DFT results

| Crystal | Space group | Case | Functional | Result | measured |
|---|---|---|---|---|---|
| Al6P4SbAs | C222, No. 21 | - | HLE16 | electron effective mass 0.32 m_0 | - |
| CaMnSi2O6(110) surface | C2/c, No. 15 | O termination above Mn | r2SCAN+U | Δz of surface O (positive away from the slab center) -0.02 Å | - |
| Si5Ge6C | Pm, No. 6 | pressurized to 3 GPa | r²SCAN | lattice parameter a 6.534 Å; lattice parameter b 3.780 Å; c-axis lattice parameter 9.248 Å; mass per unit volume 4.276 g/cm^3; average nearest-neighbor distance 2.221 Å; shortest center-to-vertex distance in the C coordination polyhedron 1.949 Å | - |
| Zr6C2NSe3 | C2/m, No. 12 | - | r²SCAN | density of electronic states at εF 0.56 per eV per atom | - |
| GeS | P4/nmm, No. 129 | - | r2SCAN+rVV10 | band-gap shift per unit pressure -192 meV/GPa; calculated dE_g/d ln V 4.82 eV; calculated slope of the minimum direct gap vs. ln(V/V0) 4.83 eV; bulk modulus 25.1 GPa | GeS (alpha-SnS type, Pnma): bulk modulus 40.7 GPa |
| Ba4AsCl5 | Immm, No. 71 | - | MACE-MPA-0 (machine-learned potential) | average volume per atom 37.3 Å³ per atom | - |
| intermetallic Ir7Cu | Fm-3m, No. 225 | - | r²SCAN | G 176 GPa; elastic modulus 451 GPa; transverse contraction ratio 0.28; mass per unit volume 20.9 g/cm^3; bulk modulus 346 GPa; AU 0.35 | - |
| bismuth copper oxide (BiCuO2) | C2/m, No. 12 | - | r²SCAN | elastic stiffness C46 6.8 GPa | - |
| intermetallic SrZn2InAl | I4mm, No. 107 | - | r²SCAN | main component Vzz of the EFG tensor at Al 0.96 ×10²¹ V/m²; Al quadrupolar asymmetry parameter ηQ 0.00; unsigned quadrupole coupling constant (QCC) of Al 3.39 MHz; highest zero-field quadrupole resonance frequency of the Al nuclei 1.02 MHz | - |
| Bi4O3(BO3)2 | P21/c | - | r²SCAN | electron density-of-states effective mass 1.0 m_0; Nc at room temperature 2.6e+19 cm⁻³; energy distance from the lowest conduction band to the next 0.28 eV; mh 5.5 m_0; hole DOS effective mass 4.4 m_0; effective density of states for holes at room temperature 2.3e+20 cm⁻³ | - |
| Sc4AlC2Bi | P-6m2, No. 187 | - | r²SCAN | avg. Bader vol. (Sc) 11.1 Å3; avg. Bader vol. (Al) 32.0 Å3; avg. Bader vol. (C) 18.3 Å3; avg. Bader vol. (Bi) 33.2 Å3 | - |
| Mn4Co4GeSi3 | Pm, No. 6 | - | r²SCAN | average Bader charge of Mn 0.73 e; average Bader charge of Co -0.62 e; average Bader charge of Ge -0.39 e; average Bader charge of Si -0.02 e | - |
| iron gallium oxide (Fe2Ga2O5) | P-3m1, No. 164 | ferromagnetically ordered | r²SCAN | net magnetization 0.91 μB/atom | - |
| lanthanum platinum silicide (LaPtSi) | I41md, No. 109 | under biaxial strain of -1.5% in the (001) plane, other dimensions fixed | r²SCAN | average nearest-neighbor distance 2.676 Å; shortest center-to-vertex distance in the La coordination polyhedron 3.173 Å; longest center-to-vertex distance in the La coordination polyhedron 3.248 Å | - |
| intermetallic CaAgAu | Pnma, No. 62 | - | r²SCAN | Fermi-level DOS including spin-orbit effects 0.36 per eV per atom | - |
| tau-boride Co20Al3B6 | - | - | r²SCAN | 1D u_rms(Co) at 298 K 0.064 Å; 1D u_rms(Al) at 298 K 0.081 Å; 1D u_rms(B) at 298 K 0.073 Å | - |